B2AsP(1 0 1) slab (I-42d) by r2SCAN (remark: may be polar) → surface formation energy 1.99 J m-2
RbInW2O8 (rubidium indium tungsten oxide) (P-3m1), (10-13) facet by r2SCAN → surface formation energy 0.37 J m-2
InSbSe (Pm), (101) surface by r²SCAN+rVV10 (remark: may be polar) → surface formation energy 0.42 J m-2
omega-Al7Cu2Ru(1 1 2) slab by r2SCAN → surface formation energy 1.44 J m-2